Y₆CO₃N₂ (C2/m, monoclinic) by DFT (r2SCAN) => ε1 at 633 nm -0.15, imaginary permittivity ε″ at 633 nm 0.72
Sc4AsP3S8Se8 (C2) by PET-OMat-S (machine-learned potential) => frequency of the lowest Γ-point optical mode (negative values denote imaginary frequencies) -42.20 cm^-1
pyrochlore bismuth pyrotitanate by DFT (r2SCAN) => heat of formation -2.38 eV/atom
AgSeO4 (C2/c) by DFT (r2SCAN) => ρ 4.48 g/cm3, energy above the lowest-energy combination of other phases 19 meV atom⁻¹, energy of cohesion 3.27 eV/atom